At the r²SCAN level, ordered Ba0.5Ca0.5AuGe (space group P-3m1, No. 164) shows a bulk modulus of 62 GPa.